- schafarzikite-type MgSb2O4, temperature: 600 K: r2SCAN frequency at which the normalised accumulated lattice thermal conductivity reaches 50% 48 cm^-1, frequency at which the normalised accumulated lattice thermal conductivity reaches 90% 341 cm^-1
- monoclinic Cu4MnSi2S7 (C2, monoclinic), temperature: 300 K: r2SCAN frequency at which the normalised accumulated lattice thermal conductivity reaches 50% 33 cm^-1, frequency at which the normalised accumulated lattice thermal conductivity reaches 90% 59 cm^-1
- SrMn2AsP (I4mm), at 600 K: r2SCAN frequency at which the normalised accumulated lattice thermal conductivity reaches 50% 58 cm^-1, frequency at which the normalised accumulated lattice thermal conductivity reaches 90% 161 cm^-1
- cubic ordered In0.75Al1.25O3 (Ia-3d, cubic), temperature: 600 K: r2SCAN frequency at which the normalised accumulated lattice thermal conductivity reaches 50% 59 cm^-1, frequency at which the normalised accumulated lattice thermal conductivity reaches 90% 402 cm^-1
- RhAsSe (P213), at 300 K: r2SCAN frequency at which the normalised accumulated lattice thermal conductivity reaches 50% 92 cm^-1, frequency at which the normalised accumulated lattice thermal conductivity reaches 90% 179 cm^-1
- monoclinic La2CrO6 (C2/c, monoclinic), temperature: 300 K: r2SCAN frequency at which the normalised accumulated lattice thermal conductivity reaches 90% 340 cm^-1
- monoclinic CuPt2S4 (P2/m, monoclinic), temperature: 300 K: r2SCAN frequency at which the normalised accumulated lattice thermal conductivity reaches 50% 45 cm^-1, frequency at which the normalised accumulated lattice thermal conductivity reaches 90% 99 cm^-1
- rhombohedral Ba2Ta15O32 (R-3, rhombohedral), temperature: 300 K: r2SCAN frequency at which the normalised accumulated lattice thermal conductivity reaches 50% 44 cm^-1, frequency at which the normalised accumulated lattice thermal conductivity reaches 90% 153 cm^-1